Simulation summary

* strontium calcium gold phosphide (SrCaAuP) (space group F-43m): N12 effective mass of electrons 0.15 m0